K10Sn(PO4)4 (P1)
functional: r2SCAN+rVV10
density: 2.87 g/cm³
cohesive energy: 4.72 eV/atom

Y3Hf4N8 (R-3m)
functional: DFT-r2SCAN
density: 9.35 g/cm³
cohesive energy: 6.95 eV/atom
states at Fermi level: 0.127 per eV per atom